MnAu6Ga2 in C2/c by r2SCAN meta-GGA -> net magnetic moment μ 0.5 μB per atom
NiPt2Au in P4/mmm by r2SCAN meta-GGA -> bulk resistivity times mean free path along the axis where the product is largest 10.5 ×10⁻¹⁶ Ω m², current spin polarisation P 32 %